formula, symmetry, method, result
tetragonal Cu2ZnInSe4, I-42m, DFT-r2SCAN, bulk resistivity times mean free path along the axis where the product is largest 26.8 ×10⁻¹⁶ Ω m²
La8ScMg2, C2/m, DFT-r2SCAN, bulk resistivity times mean free path along the axis where the product is largest 29.7 ×10⁻¹⁶ Ω m²; spin polarisation of the current -5 %
tetragonal RhPtAg, P4/nmm, DFT-r2SCAN, bulk resistivity times mean free path along the axis where the product is largest 15.4 ×10⁻¹⁶ Ω m²
YPd2, P6/mmm, DFT-r2SCAN, bulk resistivity times mean free path along the axis where the product is largest 24.1 ×10⁻¹⁶ Ω m²
trigonal Ba2MgSn6, P-3m1, DFT-r2SCAN, bulk resistivity times mean free path along the axis where the product is largest 55.8 ×10⁻¹⁶ Ω m²
trigonal Tc2H, P-3m1, DFT-r2SCAN, bulk resistivity times mean free path along the axis where the product is largest 7.33 ×10⁻¹⁶ Ω m²
Fe2Pd3Cu3, Immm, DFT-r2SCAN, bulk resistivity times mean free path along the axis where the product is largest 16.9 ×10⁻¹⁶ Ω m²; spin polarisation of the current 46 %
rhombohedral BaSr2Re2O9, R-3m, DFT-r2SCAN, bulk resistivity times mean free path along the axis where the product is largest 80.8 ×10⁻¹⁶ Ω m²
tetragonal IrPt3Zn4, P4/mmm, DFT-r2SCAN, bulk resistivity times mean free path along the axis where the product is largest 10.6 ×10⁻¹⁶ Ω m²
orthorhombic TiSi2, Pnma, DFT-r2SCAN, bulk resistivity times mean free path along the axis where the product is largest 50.2 ×10⁻¹⁶ Ω m²
monoclinic Ca2Ni3Al9, C2/c, DFT-r2SCAN, bulk resistivity times mean free path along the axis where the product is largest 66.3 ×10⁻¹⁶ Ω m²
orthorhombic Y3IrPdAl2Sn2, Amm2, DFT-r2SCAN, bulk resistivity times mean free path along the axis where the product is largest 31.1 ×10⁻¹⁶ Ω m²
hexagonal CaZr2Zn6, P6/mmm, DFT-r2SCAN, bulk resistivity times mean free path along the axis where the product is largest 34.2 ×10⁻¹⁶ Ω m²
monoclinic Ca2HfTaAs4, P2/m, DFT-r2SCAN, bulk resistivity times mean free path along the axis where the product is largest 50.9 ×10⁻¹⁶ Ω m²
BaAuZn2Al, I4mm, DFT-r2SCAN, bulk resistivity times mean free path along the axis where the product is largest 24.3 ×10⁻¹⁶ Ω m²
hexagonal Hf3Ti3Sn, P63/m, DFT-r2SCAN, bulk resistivity times mean free path along the axis where the product is largest 38.9 ×10⁻¹⁶ Ω m²; spin polarisation of the current -1 %